DFT results

We ran r2SCAN on Ba$_3$IrO$_6$ (barium iridium oxide) in P4/mnc and found that its mean Bader basin volume (Ba) is 23.8 Å³, its mean Bader basin volume (Ir) is 10.5 Å³ and its mean Bader basin volume (O) is 14.4 Å³.

When PdPtTe3 in R-3m is calculated with r2SCAN+rVV10, the reflectance (450 nm) is 59 %, the reflectance (550 nm) is 68 %, the reflectance (633 nm) is 68 % and the reflectance (650 nm) is 67 %.